DFT results

crystal  system  method  remark  result
substitutional Nb on the Ti site at the TiSi(111)/Si(001) interface  1.12×10¹⁴/cm²  DFT (r2SCAN)  an idealized interface; this method failed its lab check  energy relative to the main interface site (as an interstitial, in the interior of Si) 3.73 eV; energy relative to the main interface site (in place of Ti, in the second atomic layer of TiSi) 0.00 eV; energy relative to the main interface site (in place of Ti, in the third atomic layer of TiSi) 0.13 eV; energy relative to the main interface site (in place of Ti, in the interior of TiSi) 0.09 eV
(101)-oriented TiSi contact on (001)-oriented silicon, with germanium substituted for silicon at the interface  1.69×10¹⁴/cm²  DFT (r2SCAN)  an idealized interface; this method failed its lab check  energy relative to the main interface site (in place of Si, in the interior of Si) 0.05 eV; energy relative to the main interface site (in place of Si, in the seventh atomic layer of Si) 0.04 eV; energy relative to the main interface site (in place of Si, in the third atomic layer of Si) 0.03 eV; energy relative to the main interface site (in place of Si, in the second atomic layer of Si) 0.01 eV; energy relative to the main interface site (in place of Si, in the first atomic layer of Si) 0.11 eV; energy relative to the main interface site (in place of Si, in the first atomic layer of TiSi) 0.00 eV
substitutional Sc on the Mo site at the MoSi2(110)/Si(001) interface  1.12×10¹⁴/cm²  hybrid DFT (HSE06)  another sort of site lies lower; a nearly equal site gives another shift; an idealized interface; the same calculation in r2SCAN failed its lab check  energy relative to the main interface site (in place of Si, in the first atomic layer of MoSi2) -1.39 eV; energy relative to the main interface site (in place of Mo, in the second atomic layer of MoSi2) 0.00 eV; energy relative to the main interface site (in place of Mo, in the interior of MoSi2) 1.28 eV
Pb in place of Si at the interface of GaP on Si(001)  1.69×10¹⁴ per cm²  DFT (r2SCAN)  -  energy relative to the main interface site (in place of Si, in the interior of Si) 0.07 eV; energy relative to the main interface site (in place of Si, in the seventh atomic layer of Si) 0.07 eV; energy relative to the main interface site (in place of Si, in the third atomic layer of Si) 0.04 eV; energy relative to the main interface site (in place of Si, in the second atomic layer of Si) 0.15 eV; energy relative to the main interface site (in place of Si, in the first atomic layer of Si) 0.00 eV